DFT results

| Compound | Space group | Functional | Largest spin moment within a sphere without 4f moments [μB] |
|---|---|---|---|
| BaNd₂FeS₅ | No. 140 | r²SCAN | 3.23 |